First-principles data

Os₂AlInO₈ in P1̄, triclinic was studied in r²SCAN (remark: doubtful), where its volume of the unit cell (12 atoms) equals 129.6 Å³.